Computed values

Task: estimate the r²SCAN result for RbReO4 [I41/a].
Answer: cell volume (24 atoms) 451.0 Å³